Computed values

Bi₂AsS₂ [No. 12] by rev-vdW-DF2 => unit cell volume (Z = 4) 516.6 Å³, volume per atom 25.83 Å³